Simulation summary

Q: What does r2SCAN give for a random alloy of BaAl2GeSi (I4/mmm)?
A: The mixing energy is -0.1 meV/atom, the interaction parameter is -0.001 eV per shared site, the density is 4.14 g/cm³ and the volume above Vegard's law is 0.1 %.

Q: What does r2SCAN give for a random alloy of TexSe1−xO3 (x = 0.875) (R-3c)?
A: The mixing energy is 8.0 meV/atom, the interaction parameter is 0.293 eV per shared site, the density is 6.25 g/cm³ and the volume above Vegard's law is 0.0 %.

Task: estimate the r2SCAN result for a random alloy of Ni3Ge0.75Ga0.25 (Pm-3m).
Answer: mixing energy -1.3 meV/atom, interaction parameter -0.028 eV per shared site, net spin moment 0.10 μB/atom, density 9.33 g/cm³ and volume above Vegard's law 0.0 %

Task: estimate the r²SCAN+rVV10 result for a random alloy of AlSb1−xPx (x = 0.891) (F-43m).
Answer: mixing energy 23.8 meV/atom, interaction parameter 0.490 eV per shared site, density 2.65 g/cm³ and volume above Vegard's law -0.3 %

Task: estimate the r2SCAN result for a random alloy of CoxZn1−xPt (x = 0.25) (P4/mmm).
Answer: mixing energy 20.0 meV/atom, interaction parameter 0.213 eV per shared site, net spin moment 0.31 μB/atom, density 15.32 g/cm³ and volume above Vegard's law 0.5 %

Task: estimate the r2SCAN result for a random alloy of W1−xAux (x = 0.25) (Im-3m).
Answer: mixing energy 344.1 meV/atom, interaction parameter 1.835 eV per shared site, density 19.1 g/cm³ and volume above Vegard's law -0.3 %

Q: What does r²SCAN+U give for a random alloy of Ti3.5V0.5O7 (P1)?
A: The mixing energy is -19.3 meV/atom, the interaction parameter is -0.485 eV per shared site, the net spin moment is 0.00 μB/atom, the density is 4.31 g/cm³ and the volume above Vegard's law is 0.1 %.

Q: What does r2SCAN give for a random alloy of Ba0.476Pb0.524TiO3 (P4mm)?
A: The mixing energy is 3.9 meV/atom, the interaction parameter is 0.078 eV per shared site, the density is 6.90 g/cm³ and the volume above Vegard's law is -1.1 %.

Q: What does r²SCAN+U give for a random alloy of LaTixY1−xO3 (x = 0.75) (Pnma)?
A: The mixing energy is 23.2 meV/atom, the interaction parameter is 0.617 eV per shared site, the net spin moment is 0.00 μB/atom, the density is 6.12 g/cm³ and the volume above Vegard's law is 0.4 %.

Task: estimate the r²SCAN+U result for a random alloy of WxRh1−xO2 (x = 0.25) (P4_2/mnm).
Answer: mixing energy -93.2 meV/atom, interaction parameter -1.491 eV per shared site, net spin moment 0.18 μB/atom, density 8.01 g/cm³ and volume above Vegard's law 0.1 %

Q: What does r²SCAN+rVV10 give for a random alloy of In0.964La0.036P (F-43m)?
A: The mixing energy is 14.9 meV/atom, the interaction parameter is 0.853 eV per shared site, the density is 4.71 g/cm³ and the volume above Vegard's law is 0.1 %.

Q: What does r2SCAN give for a random alloy of NixRu1−xAl (x = 0.733) (Pm-3m)?
A: The mixing energy is -19.1 meV/atom, the interaction parameter is -0.195 eV per shared site, the density is 6.61 g/cm³ and the volume above Vegard's law is 0.4 %.

Q: What does r2SCAN give for a random alloy of ZrxY1−xIrSi (x = 0.5) (Pnma)?
A: The mixing energy is 25.5 meV/atom, the interaction parameter is 0.306 eV per shared site, the density is 10.15 g/cm³ and the volume above Vegard's law is -0.2 %.

Q: What does r²SCAN+U+rVV10 give for a random alloy of VMo0.75P0.25O5 (P4/n)?
A: The mixing energy is 20.0 meV/atom, the interaction parameter is 0.748 eV per shared site, the net spin moment is 0.00 μB/atom, the density is 4.07 g/cm³ and the volume above Vegard's law is 0.5 %.

Task: estimate the r²SCAN+U result for a random alloy of NixMg1−xTiO3 (x = 0.125) (R-3).
Answer: mixing energy -0.6 meV/atom, interaction parameter -0.026 eV per shared site, density 4.04 g/cm³ and volume above Vegard's law 0.0 %

Task: estimate the r²SCAN+rVV10 result for a random alloy of HgxV1−xSe (x = 0.933) (F-43m).
Answer: mixing energy -0.6 meV/atom, interaction parameter -0.018 eV per shared site, net spin moment 0.09 μB/atom, density 7.80 g/cm³ and volume above Vegard's law 0.3 %

Task: estimate the r2SCAN result for a random alloy of GdxY1−xVO4 (x = 0.25) (I4_1/amd).
Answer: mixing energy 0.4 meV/atom, interaction parameter 0.014 eV per shared site, net spin moment 0.00 μB/atom, density 4.56 g/cm³ and volume above Vegard's law 0.0 %

Q: What does r²SCAN+rVV10 give for a random alloy of ZnTe1−xSex (x = 0.889) (F-43m)?
A: The mixing energy is 8.0 meV/atom, the interaction parameter is 0.161 eV per shared site, the density is 5.40 g/cm³ and the volume above Vegard's law is 0.0 %.

Task: estimate the r²SCAN+rVV10 result for a random alloy of HfxZr1−xS3 (x = 0.633) (P2_1/m).
Answer: mixing energy 0.1 meV/atom, interaction parameter 0.002 eV per shared site, density 4.88 g/cm³ and volume above Vegard's law 0.1 %

Task: estimate the r2SCAN result for a random alloy of Y1.792Lu0.208O3 (Ia-3).
Answer: mixing energy 1.1 meV/atom, interaction parameter 0.030 eV per shared site, density 5.46 g/cm³ and volume above Vegard's law 0.0 %

Task: estimate the r2SCAN result for a random alloy of RuxGe1−xO2 (x = 0.75) (P4_2/mnm).
Answer: mixing energy 19.5 meV/atom, interaction parameter 0.311 eV per shared site, density 6.79 g/cm³ and volume above Vegard's law 0.8 %

Q: What does r2SCAN give for a random alloy of Co1−xCux (x = 0.254) (Fm-3m)?
A: The mixing energy is 94.9 meV/atom, the interaction parameter is 0.501 eV per shared site, the net spin moment is 1.37 μB/atom, the density is 9.08 g/cm³ and the volume above Vegard's law is 0.0 %.

Task: estimate the r²SCAN+U result for a random alloy of YTixFe1−xO3 (x = 0.75) (Pnma).
Answer: mixing energy -32.5 meV/atom, interaction parameter -0.868 eV per shared site, net spin moment 0.00 μB/atom, density 5.35 g/cm³ and volume above Vegard's law 0.5 %

Task: estimate the r2SCAN result for a random alloy of Mg2Ge0.486Si0.514 (Fm-3m).
Answer: mixing energy 0.0 meV/atom, interaction parameter 0.000 eV per shared site, density 2.55 g/cm³ and volume above Vegard's law 0.0 %

Task: estimate the r²SCAN+rVV10 result for a random alloy of CdSn0.5Ge0.5As2 (I-42d).
Answer: mixing energy 5.6 meV/atom, interaction parameter 0.090 eV per shared site, density 5.62 g/cm³ and volume above Vegard's law 0.0 %

Q: What does r2SCAN give for a random alloy of Cu3Sb0.625As0.375S4 (I-42m)?
A: The mixing energy is 2.3 meV/atom, the interaction parameter is 0.079 eV per shared site, the density is 4.65 g/cm³ and the volume above Vegard's law is 0.0 %.

Q: What does r²SCAN+rVV10 give for a random alloy of HfSe1.875S1.125 (P2_1/m)?
A: The mixing energy is 9.3 meV/atom, the interaction parameter is 0.053 eV per shared site, the density is 6.67 g/cm³ and the volume above Vegard's law is 0.8 %.